First-principles data

We ran DFT-r2SCAN on Mn2B in I4/mcm and found that its cell volume is 102.7 Å³ and its number of formula units Z is 4.
When HfZr3Ir4Sb4 in P-43m is calculated with DFT-r2SCAN, the cell volume is 252.7 Å³, the number of formula units Z is 1 and the volume per atom is 21.06 Å³.
We ran DFT-PBE on Zr2CN in Pmmm and found that its cell volume (16 atoms) is 201.9 Å³.
We ran MS-B86bl on CsNa$_{2}$P in R3m and found that its cell volume (hexagonal axes, Z = 3) is 441.1 Å³ and its volume per atom is 36.76 Å³.